Computed values

When Lu6IrTe2 (P-62m) is calculated with MACE-MPA-0 (machine-learned potential), the unit cell volume (9 atoms) is 230.8 Å³.
When InAl2GaO6 (Cm) is calculated with MACE-MPA-0+D3(BJ) (machine-learned potential), the conventional cell volume is 221.3 Å³ and the number of formula units Z is 2.
We ran DFT (PBEsol) on ZrTa5C6 (P-3m1) and found that its unit cell volume (Z = 1) is 134.4 Å³.
We ran PET-OMAD-S (machine-learned potential) on AuCu2 (P-3m1) and found that its unit-cell volume (3 atoms) is 40.78 Å³ and its volume per atom is 13.59 Å³.
When GeSi2N4 (R3m) is calculated with DFT-LDA, the cell volume V (hexagonal axes, 42 atoms) is 364.8 Å³ and the volume per atom is 8.685 Å³.
When half-Heusler ScAuSn is calculated with DFT (PBE), the cell volume (Z = 4) is 276.2 Å³.
When Ag2GaAlSe4 (I-42m) is calculated with DFT (PBEsol), the cell volume is 386.7 Å³, the number of formula units Z is 2 and the volume per atom is 24.17 Å³.
When ZnCd3S4 (P-43m) is calculated with Stillinger-Weber (force field), the unit cell volume is 188.3 Å³ and the number of formula units Z is 1.
When CsMgTaO4 (I-4) is calculated with DFT (r2SCAN), the unit cell volume is 309.4 Å³ and the number of formula units Z is 2.
When LaLuSc2O6 (Pmc2_1) is calculated with DFT (r2SCAN), the unit cell volume (20 atoms) is 252.2 Å³.
When HfV4Mo3 (P4/mmm) is calculated with DFT (r2SCAN), the unit cell volume (8 atoms) is 120.2 Å³.
We ran r²SCAN+U on Ni2CrTi3(PO4)6 (R3) and found that its unit cell volume (hexagonal axes, Z = 3) is 1292 Å³.
When Ba2Zn6In (P-3m1) is calculated with r²SCAN+SOC, the unit cell volume is 207.1 Å³ and the number of formula units Z is 1.
We ran DFT (r2SCAN) on La2Re2O7 (Fd-3m) and found that its cell volume V (Z = 8) is 1184 Å³.
We ran r²SCAN+rVV10 on SnNi3Ge2 (P6/mmm) and found that its cell volume is 87.75 Å³ and its number of atoms in the cell is 6.
When ScInSi2O7 (C2) is calculated with SevenNet-l3i5 (machine-learned potential), the unit cell volume is 267.1 Å³ and the number of formula units Z is 2.
When La2CuAu3Al4 (P-4m2) is calculated with DFT (r2SCAN), the cell volume V (Z = 1) is 203.4 Å³ and the volume per atom is 20.34 Å³.
When MnCuZn6 (Fm-3m) is calculated with DFT (r2SCAN) (remark: not the ground state), the volume of the unit cell (32 atoms) is 434.5 Å³.
When CoPtAl2 (Pmc21) is calculated with DFT (PBEsol), the unit cell volume (Z = 2) is 108.3 Å³ and the volume per atom is 13.54 Å³.
We ran r²SCAN+rVV10 on CsNaHfF6 (F-43m) and found that its unit cell volume (Z = 4) is 654.5 Å³ and its volume per atom is 18.18 Å³.
We ran HSE12 on SrAu2Al3 (P6/mmm) and found that its unit cell volume (6 atoms) is 119.6 Å³ and its volume per atom is 19.93 Å³.
When TlGeI3 (R-3) is calculated with hybrid DFT (HSE06), the unit cell volume (hexagonal axes, Z = 6) is 1390 Å³ and the volume per atom is 46.32 Å³.
When monoclinic iron(III) arsenate is calculated with hybrid DFT (HSE06), the unit-cell volume is 303.8 Å³ and the number of atoms in the cell is 24.
When CrF2 (P21/c) is calculated with PET-OMATPES (a learned potential that was trained on r²SCAN), at its own relaxed structure and not DFT's, the unit cell volume is 77.82 Å³, the number of atoms in the cell is 6 and the volume per atom is 12.97 Å³.